Calculated properties

- Hf3Ta2Si3 (space group P63/mcm), (10-10) surface: r2SCAN specific surface energy 2.45 J/m^2
- monoclinic Ga2GeO5 (space group C2/c), (001) face: r2SCAN specific surface energy 1.25 J/m^2
- hexagonal UTaC2 (space group P63/mmc), (20-21) face: r2SCAN specific surface energy 2.29 J/m^2
- cubic Y2H3F (space group Pn-3m), (111) face: r2SCAN specific surface energy 0.63 J/m^2
- cubic HoH2 (space group Fm-3m), (111) face, top layer H, then Ho: r2SCAN specific surface energy 0.88 J/m^2
- orthorhombic Mo2CoB2 (space group Immm), (011) face, top layer MoB, then Co: r2SCAN specific surface energy 3.60 J/m^2
- orthorhombic GeS2 (space group Fdd2), (010) face, 15.0 Å thick film: optPBE-vdW (remark: doubtful: it includes the strain energy of another functional's geometry) specific surface energy 0.35 J/m^2
- Sc15Sb17S48 (space group P1), (111) surface: r2SCAN (remark: perhaps lowered by a distortion) specific surface energy 0.49 J/m^2
- SrGeO3 (space group Pm-3m), (211) surface: r2SCAN specific surface energy 1.00 J/m^2
- Ge2SiSe4Br4 (space group P2221), (010) surface: r2SCAN+rVV10 specific surface energy 0.12 J/m^2
- A15 Mo3Si, (211) face, top layer Mo, then MoSi: r2SCAN specific surface energy 2.82 J/m^2
- monoclinic LiTlBr4 (space group P21/c), (010) face: r2SCAN+rVV10 specific surface energy 0.14 J/m^2
- monoclinic ordered Zn2Sn0.125Si0.875O5 (space group Cm), (021) face: r2SCAN (remark: may be polar) specific surface energy 0.99 J/m^2
- tetragonal AuAgIn (space group I4mm), (110) face, 4.5 Å thick film: PBEsol specific surface energy 0.76 J/m^2
- trigonal SrSiV2O8 (space group P-3), (10-10) face, 9.2 Å thick film: HSE06 specific surface energy 0.67 J/m^2
- rhombohedral BaSn3O4 (space group R3m), (21-31) face: r2SCAN specific surface energy 0.25 J/m^2